DFT (PBE) run on trigonal Ag3Li3PAs [P3m1] finished: unit cell volume (Z = 1) = 136.7 Å³
PET-OMAD-S+D3(BJ) (machine-learned potential) run on γ′-GaSe finished: volume of the conventional unit cell (hexagonal axes, Z = 6) = 275.6 Å³
MS-PBEl run on orthorhombic Si3O4 [Pbam] finished: unit-cell volume (Z = 2) = 142.7 Å³
r2SCAN meta-GGA run on LiCuGe [I4mm] finished: conventional cell volume = 80.58 Å³, number of atoms in the cell = 6, volume per atom = 13.43 Å³
rigid-ion Morse (force field) run on orthorhombic scandium chromium oxide (ScCrO3) [Pnma] (remark: not the ground state) finished: unit cell volume (Z = 4) = 207.1 Å³
DFT (PBEsol) run on tetragonal lead zirconium niobium oxide (Pb2ZrNbO6) [P4mm] finished: cell volume V (Z = 1) = 139.7 Å³
DFT (PBE) run on rhombohedral chromium manganese germanide (Cr11Mn4Ge5) [R-3m] finished: cell volume (hexagonal axes, Z = 3) = 748.8 Å³
PBE0 run on Zn3V2O8 [P-1] finished: unit cell volume = 163.3 Å³, number of formula units Z = 1
revPBE run on tetragonal SbGaP2 [P-4m2] finished: volume of the unit cell (Z = 1) = 106.8 Å³
DFT (PBEsol) run on tetragonal intermetallic PtAu [P4/nmm] finished: volume of the conventional unit cell (4 atoms) = 63.92 Å³
DFT (PBEsol) run on tetragonal beryllium copper indium telluride (Be2CuInTe4) [I-42m] finished: volume of the unit cell = 411.8 Å³, number of atoms in the cell = 16
HSE06 hybrid DFT run on triclinic titanium oxide (Ti4O7) [P-1] finished: unit cell volume = 234.3 Å³, number of atoms in the cell = 22
r2SCAN meta-GGA run on YNbGe [P4/nmm] finished: cell volume (Z = 2) = 127.3 Å³
r2SCAN meta-GGA run on Rh2(SeO3)3 [P63/m] finished: unit-cell volume (Z = 2) = 399.6 Å³
DFT (PBEsol) run on tiemannite (HgSe) finished: cell volume V (Z = 4) = 232.0 Å³
r2SCAN meta-GGA run on monoclinic strontium aluminum oxide (SrAl4O7) [C2/c] finished: conventional cell volume (48 atoms) = 628.3 Å³